With DFT-r2SCAN, we obtain for Ga2SbSe in C2/m, No. 12 a volume of 22.1 Å³ per atom.

Calculations on CsPuAu2Sb2 in P-3m1 with r2SCAN+rVV10 yield a computed energy band gap of 0.00 eV.

Calculations on Cu4As in I4/m, No. 87 with PET-OMAD-S (machine-learned potential) yield a polycrystalline shear modulus in the Voigt-Reuss-Hill approximation of 26.49 GPa, a Hill-averaged Young's modulus of 74.26 GPa, an elastic stiffness coefficient c11 of 160.1 GPa, an elastic stiffness coefficient c12 of 97.08 GPa, an elastic stiffness coefficient c13 of 119.1 GPa and an elastic stiffness coefficient c33 of 145.8 GPa.

Calculations on Y3As2Bi in P-3m1 (P3m1 order with 17% unlike pairs) with MACE-MPA-0 (machine-learned potential) yield an enthalpy of formation of -1.32 eV per atom.

Calculations on La8Ge5Sb in I-4 with DFT-r2SCAN yield an elastic shear modulus of 28.8 GPa, a Young modulus of 73.1 GPa, a Poisson ratio (ν) of 0.27, a D_calc of 6.28 g/cc, a hydrostatic bulk modulus of 52.5 GPa and a universal anisotropy index A^U of 0.14.

Calculations on Ni4NdB in P6/mmm, No. 191 with DFT-r2SCAN yield an imaginary part of the dielectric constant due to interband transitions at 0.5 eV of 70, an imaginary part of the dielectric constant due to interband transitions at 0.75 eV of 56, an imaginary part of the dielectric constant due to interband transitions at 1 eV of 44, an imaginary part of the dielectric constant due to interband transitions at 1.25 eV of 32, an imaginary part of the dielectric constant due to interband transitions at 1.5 eV of 30 and an imaginary part of the dielectric constant due to interband transitions at 2 eV of 25.

Calculations on Ti12ZnAl3 in P4/mmm with DFT-r2SCAN yield an occupation n_3d per Ti atom of 3.0, an E_F-referenced center of mass of the occupied Ti 3d partial DOS of -1.24 eV, an occupation n_3d per Zn atom of 9.9, an E_F-referenced center of mass of the occupied Zn 3d partial DOS of -7.01 eV, an occupation n_3p per Al atom of 2.6 and an E_F-referenced center of mass of the occupied Al 3p partial DOS of -2.48 eV.

Calculations on PtRh9Co2 in P4/mmm, No. 123 with DFT-r2SCAN yield an absolute local spin moment on Co including SOC of 2.27 μB.

Calculations on SiTe in Cm, No. 8 with r2SCAN+rVV10 yield an exfoliation energy per unit area of 15.2 meV Å⁻², a per-atom exfoliation energy of 67 meV atom⁻¹ and a monolayer ionization energy of 4.44 eV.

With HSE06 + SOC, we obtain for hole-type charge carriers in ScBi3O6 in R-3, No. 148 a thermopower S with 1e+18 carriers/cm³ at 600 K of 729 uV/K, a thermopower S with 1e+19 carriers/cm³ at 600 K of 531 uV/K, a thermopower S with 1e+20 carriers/cm³ at 600 K of 333 uV/K and a thermopower S with 1e+21 carriers/cm³ at 600 K of 139 uV/K.

With r2SCAN+rVV10, we obtain for melt-quenched amorphous Ti0.85Pb0.15O1.85 (remark: a learned potential made the glass) a material density of 4.84 g/cc.

Calculations on Al3Fe4W in P4/mmm, No. 123 with DFT-r2SCAN yield a resistivity–mean free path product along the worst axis of 27.3 ×10⁻¹⁶ Ω m².